Calculated properties

| compound | symmetry | theory | remark | result |
|---|---|---|---|---|
| monoclinic Ag2ZnAl2 | C2/c | r²SCAN | - | unit cell volume (Z = 4) 319.8 Å³ |
| monoclinic Pm2Sm3PuN6 | C2/m | r²SCAN | - | volume of the unit cell 385.4 Å³; number of atoms in the cell 24; volume per atom 16.06 Å³ |
| BaIn6AlGa | P4mm | HSE | - | conventional cell volume (Z = 1) 240.3 Å³ |
| ScPdAs | F-43m | LDA | - | cell volume (12 atoms) 215.9 Å³ |
| Cs2MgPbS4 | I-42m | r²SCAN+SOC | - | cell volume V (16 atoms) 492.1 Å³; volume per atom 30.75 Å³ |
| orthorhombic Ba3(O2)4 | Pmmm | r²SCAN | - | unit-cell volume 186.3 Å³; number of formula units Z 1 |
| rock-salt ThC | Fm-3m | GGA-PBEsol | - | unit cell volume 148.4 Å³; number of formula units Z 4 |
| Sc5GeTe4 | I4/m | GGA-PBEsol | - | unit cell volume (Z = 2) 474.3 Å³ |
| tetragonal Sn2HfZrO6 | P4/mmm | RPBE | - | unit cell volume (10 atoms) 146.3 Å³ |
| SrTiPt | P4/nmm | r²SCAN | - | volume of the unit cell 149.6 Å³; number of formula units Z 2; volume per atom 24.93 Å³ |
| tetragonal CaCo4In6 | I-42m | GGA-PBEsol | - | volume of the unit cell 416.3 Å³; number of atoms in the cell 22 |
| monoclinic LiN3 | C2/m | rVV10 | - | volume of the unit cell (8 atoms) 85.60 Å³; volume per atom 10.70 Å³ |
| rhombohedral CdPb6Se2Te5 | R3m | GGA-PBE | - | unit cell volume (hexagonal axes) 1823 Å³; number of formula units Z 3 |
| rhombohedral Hf3Be4C5 | R-3m | r²SCAN | - | unit cell volume (hexagonal axes) 350.3 Å³; number of atoms in the cell 36 |
| orthorhombic Ca2Sn | Pnma | GGA-PBE | - | unit-cell volume (Z = 4) 384.4 Å³ |
| orthorhombic CuPt2AuO6 | Cmmm | r²SCAN+U | - | conventional cell volume 239.0 Å³; number of formula units Z 2 |
| Nb2Cu | P4/mmm | SevenNet-l3i5 (machine-learned potential) | doubtful: it relaxed to a cell whose proportions differ from the given one's by over 8% | unit cell volume 55.26 Å³; number of atoms in the cell 3; volume per atom 18.42 Å³ |
| orthorhombic TiRhZn | Cmcm | GGA-PBEsol | - | volume of the unit cell (12 atoms) 175.3 Å³ |
| NiCuAl2 | R3m | r²SCAN+rVV10 | - | unit cell volume (hexagonal axes, Z = 3) 155.5 Å³ |
| WMo2Si6 | C222 | r²SCAN | - | unit cell volume (18 atoms) 239.6 Å³ |
| SeAt | P-1 | rVV10 | - | cell volume (4 atoms) 168.5 Å³; volume per atom 42.12 Å³ |
| tetragonal PbGe5 | I-4m2 | LDA | - | unit cell volume 290.3 Å³; number of formula units Z 2 |
| Co3Fe2Pt | Pmm2 | EAM (force field) | - | volume of the unit cell 70.04 Å³; number of atoms in the cell 6 |
| ScBN2 | P3m1 | PET-OMAD-S (machine-learned potential) | - | conventional cell volume 39.94 Å³; number of atoms in the cell 4 |
| monoclinic Te4As3PSe2 | Cm | SCAN+rVV10 | - | cell volume 521.1 Å³; number of atoms in the cell 20 |
| tetragonal CsKH2Br4 | I422 | r²SCAN | - | volume of the conventional unit cell 510.9 Å³; number of formula units Z 2 |
| Ge4SSeTe2 | P-4m2 | LDA | - | unit cell volume 190.0 Å³; number of formula units Z 1 |
| triclinic C14H14Cl2N2OCd | P-1 | rVV10 | - | unit cell volume (68 atoms) 743.5 Å³ |
| cubic SnMoO4 | P213 | r²SCAN | - | volume of the conventional unit cell (Z = 4) 392.6 Å³; volume per atom 16.36 Å³ |
| Tm2ZnIn | Fm-3m | r²SCAN | - | cell volume 373.1 Å³; number of atoms in the cell 16 |
| tetragonal KLiIn2Se4 | I-4 | PET-OMat-S (machine-learned potential) | doubtful: it relaxed to a cell whose proportions differ from the given one's by over 8% | cell volume V (16 atoms) 506.9 Å³; volume per atom 31.68 Å³ |
| tetragonal PtAg3 | I4/mmm | r²SCAN+SOC | - | cell volume 133.0 Å³; number of atoms in the cell 8 |